First-principles data

Crystal; Symmetry; Case; Functional; Filled surface states above valence top [eV]; Tensile surface stress averaged over directions [N/m]
monoclinic KHTeOF4(10-1) surface; No. 4; 2 F termination above Te; r²SCAN; 0.13; 0.2